First-principles data

crystal & method & work of separation [J/m²] & shortest distance across [Å] & contact potential [eV] \\
\hline
Rh(100) (Fm-3m)/Ni$_{2}$Ge(001) (Pnma) interface & r2SCAN+rVV10 & 4.08 & 2.27 & 0.399 \\